| compound | symmetry | method | result |
|---|---|---|---|
| Ca2Rb3Se6U | C2/m | r2SCAN+rVV10 | E_f -1.79 eV per atom |
| Ge2Pd2Sr | I4/mmm | r²SCAN | pressure coefficient of the highest-frequency mode 3.3 cm-1/GPa; γi of the highest-frequency mode 1.42; smallest Gruneisen parameter of phonon modes at 50 cm-1 and above 1.39; bulk modulus (K) 84 GPa |
| Ac4Br2NiRh | P2/m | r2SCAN+rVV10 | average interband ε₂ between 800 and 2500 nm 18 |
| Ga3Ru4Sn | P4/mmm | r²SCAN | EFG tensor eigenvalue Vzz for Ru -0.41 ×10²¹ V/m²; electric field gradient asymmetry η at the ruthenium nucleus 0.01; Ru quadrupolar coupling constant CQ (absolute value) 4.59 MHz; highest NQR transition frequency for Ru 1.38 MHz; EFG tensor eigenvalue Vzz for Sn 0.27 ×10²¹ V/m²; electric field gradient asymmetry η at the tin nucleus 0.00 |
| F6Sn2Sr | C2/c | r²SCAN | energy above hull (E_hull) 38 meV per atom; cohesive energy of the solid 4.51 eV per atom; density 4.76 g/cc; SOC-corrected formation energy -2.988 eV per atom |
| Hf7O16Ti | P1 | r²SCAN | effective mass of holes at 6° to the ab-plane normal 1.2 m_e; hole effective mass mh* at 28° from [010] 2.9 m_e; effective mass of holes at 29° to the a-axis 6.3 m_e |
| Bi2Hf6Ir | P-62m | r²SCAN | electric field gradient asymmetry η at the bismuth nucleus 0.00 |
| GeKNdS4 | P21 | r2SCAN+rVV10 | one-dimensional rms displacement of K atoms at 298 K 0.165 Å; one-dimensional rms displacement of Nd atoms at 298 K 0.107 Å; one-dimensional rms displacement of Ge atoms at 298 K 0.105 Å; one-dimensional rms displacement of S atoms at 298 K 0.121 Å |